First-principles data

We ran r2SCAN, harmonic, at constant volume on Ba2Sn2Bi (space group Cmmm) and found that its harmonic phonon specific heat Cph at 298 K using the r2SCAN functional is 123.0 J/(mol K).

When filled skutterudite BaRu4As12 is calculated with r²SCAN, the formation energy relative to the convex hull is 15 meV per atom, the energy of cohesion is 4.12 eV/atom, the electronic DOS g(EF) is 0.25 per eV per atom, the γ_band is 9.9 mJ/(mol K²) and the density is 7.56 g/cm³.

We ran r²SCAN on Pb-substituted Ni2Al3 (2 of 12 Al sites) (remark: it fails the test of stability) and found that its volume change relative to the constituent elements is -5.00 %, its formation enthalpy is -0.455 eV/atom and its energy above the convex hull of competing phases is 0.13 eV/atom.

When V5W4 (space group P-3m1) is calculated with r²SCAN, the formation energy relative to the convex hull is 4 meV per atom, the energy of cohesion is 6.21 eV/atom, the electronic DOS g(EF) is 1.01 per eV per atom, the γ_band is 21.42 mJ/(mol K²), the density is 12.74 g/cm³ and the ΔHf (incl. SOC) is -0.062 eV/atom.